{"compound": "Gd4NS3Cl3", "space_group": "P63mc", "method": "r²SCAN", "theoretical bandgap [eV]": 3.10}
{"compound": "Zn3Se2Te", "space_group": "Imm2", "system": "(001) in-plane biaxial strain of +1.5%", "method": "HSE", "theoretical bandgap [eV]": 2.07}
{"compound": "C26H10N4", "space_group": "P-1", "system": "at 4 GPa", "method": "r2SCAN50", "remark": "doubtful: the k-mesh, or the interpolation on it, may be too coarse", "theoretical bandgap [eV]": 2.31}
{"compound": "Cs2LiInCl6", "space_group": "R-3m", "method": "HSE", "theoretical bandgap [eV]": 4.83}